AlN (aluminum nitride) (No. 186)
functional: HSE06
calculated energy band gap: 5.64 eV
observed: AlN (wurtzite, P63mc): band gap = 6.1 eV (0 K)

NaSr2TcH6 (No. 225)
functional: HSE06
calculated energy band gap: 2.76 eV

NaMgF3 (Pnma)
functional: r2SCAN+rVV10
calculated energy band gap: 8.06 eV

Cu2CdSnSe3S (No. 8)
functional: HSE06
calculated energy band gap: 0.74 eV

MgZn2F6 (No. 162), at 16 GPa
functional: r2SCAN+D4
calculated energy band gap: 5.70 eV

W3Mo (No. 65)
functional: r2SCAN-L
calculated energy band gap: 0.00 eV

K3PuCl6 (No. 148)
functional: HSE06
calculated energy band gap: 3.66 eV

K3Ag3Ta2S8 (No. 15)
functional: HSE06
calculated energy band gap: 3.21 eV

Cs3K2AgSb2 (No. 166), -4.5% biaxial strain in the (0001) plane, other dimensions held
functional: HSE06
calculated energy band gap: 1.90 eV

NaPb2BiBr8 (P2/m)
functional: HSE06
calculated energy band gap: 3.18 eV

Zn3SbI3 (No. 6)
functional: HSE06
calculated energy band gap: 1.89 eV

LaRhIn3 (No. 62)
functional: r²SCAN
calculated energy band gap: 0.00 eV

Tl3Re2NBr10 (No. 139)
functional: HSE06
calculated energy band gap: 1.75 eV

KFe3(HPO4)2(H2PO4)F2 (No. 15)
functional: HSE06
calculated energy band gap: 3.84 eV

Ti8AlGe2 (C2/m)
functional: r²SCAN
calculated energy band gap: 0.00 eV

CsReBrCl3 (No. 40)
functional: HSE06
calculated energy band gap: 1.84 eV

CoNiCu3 (No. 107), (110)-oriented surface, 5.3 Å film
functional: r²SCAN
calculated energy band gap: 0.00 eV

Ni3AuSn2Bi (No. 1)
functional: HSE06
calculated energy band gap: 0.00 eV

La2FeRhSi2 (No. 115)
functional: r²SCAN
calculated energy band gap: 0.00 eV

Rb6O2ClBr (No. 65)
functional: DD-PBE0
calculated energy band gap: 2.96 eV

n-decane (C10H22)
functional: HSE06
calculated energy band gap: 8.12 eV

KLiSO4 (potassium lithium sulfate) (No. 33)
functional: HSE06 with spin-orbit coupling
calculated energy band gap: 7.35 eV

BaPdLiGa (No. 160)
functional: HSE06
calculated energy band gap: 0.00 eV

AgV2O6 (No. 2)
functional: r²SCAN
calculated energy band gap: 0.36 eV